DFT results

When rhombohedral SnCaLi2Br6 (R3, #146) is calculated with r2SCAN+rVV10, the nearest neighbours (Li–Br) is 2.64 Å, the nearest neighbours (Ca–Br) is 2.89 Å and the nearest neighbours (Sn–Br) is 2.96 Å. We ran HSE06 with spin–orbit coupling on hole transport in orthorhombic arsenic pentoxide (remark: The holes are so heavy that they may hop rather than move in bands, which the calculation assumes) and found that its highest power factor over relaxation time (300 K) is 9.5 ×10¹⁰ W/(m K² s), its highest power factor over relaxation time (600 K) is 14 ×10¹⁰ W/(m K² s) and its highest power factor over relaxation time (900 K) is 15 ×10¹⁰ W/(m K² s). When CaCuSn2 (Immm) is calculated with r2SCAN meta-GGA, the states at the Fermi level per eV per atom of its element (Ca 3d) is 0.24, the states at the Fermi level per eV per atom of its element (Cu 3d) is 0.074, the states at the Fermi level per eV per atom of its element (Sn 5s) is 0.049 and the states at the Fermi level per eV per atom of its element (Sn 5p) is 0.31. We ran r2SCAN meta-GGA on monoclinic Bi2YLi3S6 (C2/m, #12) and found that its formation energy is -1.27 eV/atom. When rhombohedral Pd3ZnY2 (R-3m, #166) is calculated with DFT (PBEsol), the lowest optical phonon at the zone centre (negative if imaginary) is 64.90 cm⁻¹. When monoclinic Ga2MnBr4Cl4 (C2/m, #12) is calculated with r2SCAN+U+rVV10, the field gradient Vzz (Mn) is -1.67 ×10²¹ V/m², the field gradient's asymmetry (Mn) is 0.84, the quadrupole coupling size (Mn) is 13.3 MHz, the highest NQR line (Mn) is 3.62 MHz, the field gradient Vzz (Ga) is -4.47 ×10²¹ V/m² and the field gradient's asymmetry (Ga) is 0.67. We ran r2SCAN+U on tetragonal Cu2GdKF8 (I422, #97) and found that its field gradient Vzz (K) is 1.99 ×10²¹ V/m², its field gradient's asymmetry (K) is 0.00, its quadrupole coupling size (K) is 2.90 MHz, its highest NQR line (K) is 1.45 MHz, its field gradient Vzz (Gd) is 5.55 ×10²¹ V/m² and its field gradient's asymmetry (Gd) is 0.00. We ran r2SCAN+rVV10 on amorphous Si0.74Al0.18B0.08O0.784N0.724 (remark: a learned potential made the glass) and found that its density is 2.777 g/cm³, its Young's modulus is 161.744 GPa, its mean coordination of the cations is 3.975, its mean bond length is 1.708 Å and its formation energy is -1.979 eV/atom.